{"formula": "ordered Mg0.5Cd0.5O", "sg": "Cm", "case": "Mg_i center, in the growth limit that most favours this defect", "xc": "r²SCAN with HSE06 band edges", "remark": "further charges may be stable", "midgap formation energy [eV]": 0.70}
{"formula": "Ti2TaNb", "sg": "P4/mmm", "xc": "r2SCAN meta-GGA", "first-neighbor distance r(Ti–Nb) [Å]": 2.84, "first-neighbor distance r(Ti–Ta) [Å]": 2.85}